* 4H-SiC (space group No. 186): GFN1-xTB (tight binding) conventional cell volume (Z = 4) 90.36 Å³
* CaGe (space group Cmcm): PBEsol cell volume V (Z = 4) 192.1 Å³, volume per atom 24.01 Å³
* NiPd (space group No. 166): PBE unit cell volume (hexagonal axes, Z = 3) 80.10 Å³
* alpha-GeSe: optB86b-vdW volume of the conventional unit cell (Z = 4) 186.0 Å³
* CsSrWNbO6 (space group F-43m): PBE cell volume (Z = 4) 542.0 Å³, volume per atom 13.55 Å³
* In$_{3}$GaSe$_{3}$S (space group No. 156): rVV10 cell volume V 229.5 Å³, number of formula units Z 1, volume per atom 28.69 Å³
* CrV$_{2}$ZnN (space group No. 123): SevenNet-0 (machine-learned potential) unit-cell volume (5 atoms) 58.52 Å³, volume per atom 11.70 Å³
* Ru$_{2}$ZnGe (space group No. 123): PBEsol unit cell volume 53.19 Å³, number of atoms in the cell 4
* MgNb3 (space group Pm-3n): PET-MAD-S 1.6 (machine-learned potential) conventional cell volume (Z = 2) 148.5 Å³
* In$_{5}$As$_{4}$P (space group No. 44): r2SCAN+D3(BJ) unit cell volume 550.5 Å³, number of formula units Z 2
* Al$_{8}$P$_{7}$As (space group No. 156): PBEsol unit cell volume 331.9 Å³, number of formula units Z 1, volume per atom 20.74 Å³
* BiAlO$_{3}$ (space group No. 160): PBE cell volume (hexagonal axes, 15 atoms) 173.1 Å³